Computed values

With r²SCAN, we obtain for BaAl3Si (I4mm) an average formation energy E_f for a vacancy set of 0.82 eV.

Calculations on an InAlAs2 channel with an a-Al0.9Er0.1O1.5 dielectric with r2SCAN with hybrid band edges (remark: a learned potential made the glass; this method failed its lab check; 4f levels left out) yield a conduction band offset (barrier for electrons) of 2.057 eV and a valence band offset (barrier for holes) of 3.732 eV.

With r²SCAN, we obtain for ZrMoMn (Imma) a rigidity modulus of 65.3 GPa, a Young's modulus E of 171 GPa, a Poisson ratio of 0.31, a volumetric mass density of 7.91 g/cm³, a hydrostatic bulk modulus of 148 GPa and a universal elastic anisotropy index of 0.26.

Calculations on ordered Sc0.5Al0.5N (P-3m1) with GGA-PBEsol yield a formation energy from the elements of -1.67 eV/atom.

Calculations on La2Au2SbP (P3m1) with revTPSS yield an average DOS within approximately ±0.2 eV of the Fermi level of 0.429 states/eV per atom.

With HSE, we obtain for Li2CdGeSe2S2 (P1) a lowest q = 0 optical phonon frequency ν_opt (minus sign if imaginary) of 69.60 cm^-1.

Calculations on TlPbI3 (Cmcm) with r2SCAN + spin-orbit coupling yield an intrinsic Seebeck coefficient at 900 K with DOS scattering of -911 μV/K.

Calculations on Zr2Ni2AlSb (I-42d) with r²SCAN yield a root-mean-square displacement of Zr along one axis at 0 K of 0.034 Å, a root-mean-square displacement of Ni along one axis at 0 K of 0.040 Å, a root-mean-square displacement of Al along one axis at 0 K of 0.049 Å and a root-mean-square displacement of Sb along one axis at 0 K of 0.032 Å.

With optB88-vdW, we obtain for ScCu3O6 (Cmmm) an average DOS within approximately ±0.2 eV of the Fermi level of 0.670 states/eV per atom.

With HSE, we obtain for La3AcH8 (Pm-3m) a bandgap calculated with spin–orbit coupling (SOC) of 0.00 eV.

Calculations on Hf4FeBi2 (I4/mcm) with r²SCAN yield a Hf-site V_zz of 13.4 ×10²¹ V/m², an EFG asymmetry parameter η at the Hf site of 0.64, a size of the Hf NMR quadrupolar coupling C_Q of 1089 MHz, a max. NQR freq. (Hf) of 223 MHz, a Fe-site V_zz of 2.24 ×10²¹ V/m² and an EFG asymmetry parameter η at the Fe site of 0.00.

With MS-B86bl, we obtain for Co3CuIn4 (P3m1) an average DOS within approximately ±0.2 eV of the Fermi level of 0.463 states/eV per atom, a spin polarization near the Fermi level of -29.75 % and a largest atomic spin magnetic moment of 1.957 μ_B.

With optPBE-vdW, we obtain for a Cd-on-In substitution (Cd(In)) in SrInB2O6 (R-3) (1/4 substitution) an average DOS within approximately ±0.4 eV of the Fermi level of 0.464 states/eV per atom.

Calculations on Ba2AgHfS5 (Cmc21) with HSE yield a computed band gap of 0.00 eV.

With r2SCAN+rVV10, we obtain for Cs2TlI5 (I4mm) a n(Cs 5p) per atom summed over filled states of 6.0, a Cs 5p-band center vs. VBM (occupied states) of -7.71 eV, a n(Tl 6s) per atom summed over filled states of 1.3, a Tl 6s-band center vs. VBM (occupied states) of -6.00 eV, a n(Tl 6p) per atom summed over filled states of 1.6 and a n(I 5p) per atom summed over filled states of 5.4.

With r²SCAN, we obtain for manganese aluminum germanide (MnAlGe) (Pnma) a vibrational contribution to the free energy at 50 K of 36 meV atom⁻¹, a vibrational contribution to the free energy at 100 K of 33 meV atom⁻¹, a vibrational contribution to the free energy at 200 K of 18 meV atom⁻¹, a vibrational contribution to the free energy at 298 K of -8 meV atom⁻¹, a vibrational contribution to the free energy at 600 K of -130 meV atom⁻¹ and a vibrational contribution to the free energy at 1000 K of -350 meV atom⁻¹.

With r²SCAN, we obtain for ZnIrTeO6 (P-31c) a rigidity modulus of 61.6 GPa, a Young's modulus E of 162 GPa, a Poisson ratio of 0.32, a volumetric mass density of 7.86 g/cm³, a hydrostatic bulk modulus of 135 GPa and a universal elastic anisotropy index of 1.3.

With BEEF-vdW, we obtain for GdZn5 (P6/mmm) an average DOS within approximately ±0.2 eV of the Fermi level of 0.421 states/eV per atom, a spin polarization near the Fermi level of -12.90 % and a largest atomic spin magnetic moment of 6.763 μ_B.

With r²SCAN, we obtain for NaTiVS4 (Cm) a vibrational contribution to the free energy at 50 K of 40 meV atom⁻¹, a vibrational contribution to the free energy at 100 K of 37 meV atom⁻¹, a vibrational contribution to the free energy at 200 K of 23 meV atom⁻¹, a vibrational contribution to the free energy at 298 K of -2 meV atom⁻¹, a vibrational contribution to the free energy at 600 K of -118 meV atom⁻¹ and a vibrational contribution to the free energy at 1000 K of -331 meV atom⁻¹.

With r²SCAN, we obtain for M′-type neodymium orthotantalate a Ta-site V_zz of -28.3 ×10²¹ V/m², an EFG asymmetry parameter η at the Ta site of 0.25, a size of the Ta NMR quadrupolar coupling C_Q of 2169 MHz and a max. NQR freq. (Ta) of 462 MHz.

With r2SCAN+U shifted to the HSE06 gap, we obtain for CrV5(PO4)6 (P1) a long-wavelength index of refraction of 1.83, an electronic contribution to the dielectric constant of 3.37, a static electronic birefringence of 0.103, a double refraction for 589 nm light of 0.764 and an absorption threshold for vertical transitions at α = 1 μm⁻¹ of 1.91 eV.

With HSE, we obtain for MgScZnIn(110) surface (F-43m) (d_slab = 16.8 Å) a computed band gap of 0.00 eV.

With r2SCAN+rVV10, we obtain for RbLa2Br6 (C2/m) an energy above the convex hull of 43 meV atom⁻¹, a cohesive energy of the solid of 4.16 eV/atom and a volumetric mass density of 4.71 g/cm³.

Calculations on V2Fe4Al3 (P-3m1) with r²SCAN yield an electronic DOS at the Fermi energy of 0.46 per eV per atom.